Computed values

Sc5HfGa6 (Immm) was studied in r²SCAN, where its imaginary part of the interband dielectric function at 0.5 eV equals 33, its imaginary part of the interband dielectric function at 0.75 eV equals 25, its imaginary part of the interband dielectric function at 1 eV equals 28, its imaginary part of the interband dielectric function at 1.25 eV equals 35, its imaginary part of the interband dielectric function at 1.5 eV equals 38 and its imaginary part of the interband dielectric function at 2 eV equals 26.
HoAuAl (Pnma) was studied in r²SCAN, where its imaginary part of the interband dielectric function at 0.5 eV equals 51, its imaginary part of the interband dielectric function at 0.75 eV equals 36, its imaginary part of the interband dielectric function at 1 eV equals 35, its imaginary part of the interband dielectric function at 1.25 eV equals 30, its imaginary part of the interband dielectric function at 1.5 eV equals 22 and its imaginary part of the interband dielectric function at 2 eV equals 17.
Y2Mg5 (Ibam) was studied in r²SCAN, where its imaginary part of the interband dielectric function at 0.5 eV equals 114, its imaginary part of the interband dielectric function at 0.75 eV equals 48, its imaginary part of the interband dielectric function at 1 eV equals 33, its imaginary part of the interband dielectric function at 1.25 eV equals 25, its imaginary part of the interband dielectric function at 1.5 eV equals 18 and its imaginary part of the interband dielectric function at 2 eV equals 11.
Within r²SCAN, Sc2ZrZn8 (Immm) is found to have an imaginary part of the interband dielectric function at 3 eV of 13 and an imaginary part of the interband dielectric function at 5 eV of 11.
Sr2CuAs2 (C2/m) was studied in r²SCAN+rVV10, where its imaginary part of the interband dielectric function at 0.5 eV equals 0.27, its imaginary part of the interband dielectric function at 0.75 eV equals 0.95, its imaginary part of the interband dielectric function at 1 eV equals 1.9, its imaginary part of the interband dielectric function at 1.25 eV equals 3.0, its imaginary part of the interband dielectric function at 1.5 eV equals 4.4 and its imaginary part of the interband dielectric function at 2 eV equals 13.
Ba3Ta4O12 (Im-3m) was studied in r²SCAN, where its imaginary part of the interband dielectric function at 3 eV equals 0.08 and its imaginary part of the interband dielectric function at 5 eV equals 2.9.
Within r²SCAN, Ca3Zn4Si2 (C2/m) is found to have an imaginary part of the interband dielectric function at 3 eV of 7.8 and an imaginary part of the interband dielectric function at 5 eV of 6.2.
Pt6CuGa (P4/mmm) was studied in r²SCAN, where its imaginary part of the interband dielectric function at 3 eV equals 14 and its imaginary part of the interband dielectric function at 5 eV equals 5.6.